Calculated properties

Task: estimate the r2SCAN result for LaNi$_{2}$Cu (R$\bar{3}$m).
Answer: mean Bader basin volume (La) 19.8 Å³, mean Bader basin volume (Ni) 14.3 Å³ and mean Bader basin volume (Cu) 13.6 Å³

Q: What does r2SCAN give for ZnMn$_{4}$S$_{8}$ (F$\bar{4}$3m)?
A: The mean Bader basin volume (Zn) is 13.3 Å³, the mean Bader basin volume (Mn) is 9.5 Å³ and the mean Bader basin volume (S) is 23.9 Å³.

Task: estimate the r2SCAN result for NbFe3 (P63/mmc).
Answer: mean Bader basin volume (Nb) 15.1 Å³ and mean Bader basin volume (Fe) 12.7 Å³

Q: What does r2SCAN+U give for Li$_{2}$Cr$_{3}$WO$_{8}$ (Cc)?
A: The mean Bader basin volume (Li) is 2.9 Å³, the mean Bader basin volume (Cr) is 7.7 Å³, the mean Bader basin volume (W) is 9.9 Å³ and the mean Bader basin volume (O) is 12.7 Å³.

Task: estimate the r2SCAN+rVV10 result for Cs2Pd3USe6 (cesium palladium uranium selenide) (Fmmm).
Answer: mean Bader basin volume (Cs) 37.4 Å³, mean Bader basin volume (Pd) 21.1 Å³, mean Bader basin volume (U) 20.1 Å³ and mean Bader basin volume (Se) 31.2 Å³

Task: estimate the r2SCAN+U result for CuMg$_{30}$MnO$_{32}$ (P4/mmm).
Answer: mean Bader basin volume (Cu) 8.8 Å³, mean Bader basin volume (Mg) 4.5 Å³, mean Bader basin volume (Mn) 9.0 Å³ and mean Bader basin volume (O) 14.0 Å³

Q: What does r2SCAN give for ScMn$_{3}$C$_{2}$ (Amm2)?
A: The mean Bader basin volume (Sc) is 10.3 Å³, the mean Bader basin volume (Mn) is 12.4 Å³ and the mean Bader basin volume (C) is 11.4 Å³.

Q: What does r2SCAN give for Nd$_{3}$Tl (Pm$\bar{3}$m)?
A: The mean Bader basin volume (Nd) is 27.7 Å³ and the mean Bader basin volume (Tl) is 41.1 Å³.